{"formula": "Ho2UO6", "sg": "Immm", "xc": "r2SCAN meta-GGA", "electron density of states mass [m_e]": 9.8, "effective density of conduction states at 300 K [per cm³]": 7.7e+20, "distance to the next conduction band [eV]": 0.38, "hole mass [m_e]": 1.4, "hole density of states mass [m_e]": 2.4, "effective density of valence states at 300 K [per cm³]": 9.1e+19}
{"formula": "monoclinic AgF6K2Rb3", "sg": "C2/m, no. 12", "xc": "r2SCAN meta-GGA", "electron density of states mass [m_e]": 0.60, "effective density of conduction states at 300 K [per cm³]": 1.2e+19, "distance to the next conduction band [eV]": 2.80, "hole mass [m_e]": 31, "hole density of states mass [m_e]": 30, "effective density of valence states at 300 K [per cm³]": 4.2e+21}
{"formula": "monoclinic P6PdSr", "sg": "C2/m, no. 12", "xc": "r2SCAN meta-GGA", "electron density of states mass [m_e]": 0.44, "effective density of conduction states at 300 K [per cm³]": 7.2e+18, "distance to the next conduction band [eV]": 0.62, "hole mass [m_e]": 0.38, "hole density of states mass [m_e]": 0.67, "effective density of valence states at 300 K [per cm³]": 1.4e+19}
{"formula": "trigonal CaIrO6Zr", "sg": "P-31c, no. 163", "xc": "r2SCAN meta-GGA", "electron density of states mass [m_e]": 5.4, "effective density of conduction states at 300 K [per cm³]": 3.2e+20, "distance to the next conduction band of its spin [eV]": 0.00, "hole mass [m_e]": 5.4, "hole density of states mass [m_e]": 5.2, "effective density of valence states at 300 K [per cm³]": 2.9e+20}
{"formula": "tetragonal DyPS4", "sg": "I4_1/acd, no. 142", "xc": "r2SCAN meta-GGA", "electron density of states mass [m_e]": 3.8, "effective density of conduction states at 300 K [per cm³]": 1.9e+20, "distance to the next conduction band [eV]": 0.00, "hole mass [m_e]": 1.6, "hole density of states mass [m_e]": 2.4, "effective density of valence states at 300 K [per cm³]": 9.2e+19}
{"formula": "rhombohedral AlMg2O6Sb", "sg": "R3, no. 146", "xc": "r2SCAN meta-GGA", "electron density of states mass [m_e]": 0.42, "effective density of conduction states at 300 K [per cm³]": 6.9e+18, "distance to the next conduction band [eV]": 4.34, "hole mass [m_e]": 3.6, "hole density of states mass [m_e]": 8.7, "effective density of valence states at 300 K [per cm³]": 6.4e+20}
{"formula": "Sr2BiAlS5", "sg": "Cmc21", "xc": "r2SCAN meta-GGA", "electron density of states mass [m_e]": 2.5, "effective density of conduction states at 300 K [per cm³]": 9.9e+19, "distance to the next conduction band [eV]": 0.00, "hole mass [m_e]": 1.2, "hole density of states mass [m_e]": 2.2, "effective density of valence states at 300 K [per cm³]": 8.2e+19}
{"formula": "tetragonal Fe2O6Ra3", "sg": "I4/mmm, no. 139", "xc": "r²SCAN+U", "electron density of states mass [m_e]": 1.2, "effective density of conduction states at 300 K [per cm³]": 3.2e+19, "distance to the next conduction band of its spin [eV]": 0.61, "hole mass [m_e]": 1.7, "hole density of states mass [m_e]": 8.9, "effective density of valence states at 300 K [per cm³]": 6.6e+20}
{"formula": "tetragonal Ce4O11Y2", "sg": "P-4m2, no. 115", "xc": "r2SCAN meta-GGA", "electron density of states mass [m_e]": 15, "effective density of conduction states at 300 K [per cm³]": 1.5e+21, "distance to the next conduction band [eV]": 0.00, "hole mass [m_e]": 2.5, "hole density of states mass [m_e]": 6.4, "effective density of valence states at 300 K [per cm³]": 4e+20}
{"formula": "monoclinic CuLaMnSe3", "sg": "P2_1/m, no. 11", "xc": "r2SCAN meta-GGA", "electron density of states mass [m_e]": 0.79, "effective density of conduction states at 300 K [per cm³]": 1.8e+19, "distance to the next conduction band of its spin [eV]": 0.22, "hole mass [m_e]": 1.7, "hole density of states mass [m_e]": 3.1, "effective density of valence states at 300 K [per cm³]": 1.4e+20}
{"formula": "tetragonal F4O2ReTl", "sg": "P-42_1m, no. 113", "xc": "r²SCAN+rVV10", "electron density of states mass [m_e]": 16, "effective density of conduction states at 300 K [per cm³]": 1.5e+21, "distance to the next conduction band [eV]": 0.00, "hole mass [m_e]": 4.0, "hole density of states mass [m_e]": 11, "effective density of valence states at 300 K [per cm³]": 8.6e+20}
{"formula": "K3YU2O9", "sg": "P-3m1", "xc": "r2SCAN meta-GGA", "electron density of states mass [m_e]": 24, "effective density of conduction states at 300 K [per cm³]": 2.9e+21, "distance to the next conduction band [eV]": 0.00, "hole mass [m_e]": 2.3, "hole density of states mass [m_e]": 4.3, "effective density of valence states at 300 K [per cm³]": 2.2e+20}